Crystal & Space group & System & Functional & Remark & Result \\
\hline
TbRbS$_{2}$ & R$\bar{3}$m, no. 166 & (10$\bar{1}$4) slab, outermost layer S, subsurface RbTb, from the bulk band edges & r²SCAN+rVV10 & 4f levels left out & surface EA 2.3 eV \\
ReCaBr$_{6}$ & R$\bar{3}$, no. 148 & - & r²SCAN+rVV10 & - & largest sphere-integrated spin magnetic moment 1.93 μ_B \\